Calculated properties

compound  symmetry  method  Sommerfeld coefficient γ in r2SCAN [mJ/(mol K²)]
tetragonal Zr₂Nb₆MoPb  P4/mmm, no. 123  r2SCAN with the coupling to phonons  47.29